First-principles data

crystal, space group, theory, remark, result
fcc Fe, -, DFT-PBE, "not the ground state; doubtful: the run may have ended in a false, metastable or unconverged electronic or spin state", unit-cell volume 42.28 Å³; number of atoms in the cell 4
dysprosium vanadium boride DyV2B2, "Fddd, orthorhombic", DFT-PBE, -, unit-cell volume 578.4 Å³; number of formula units Z 8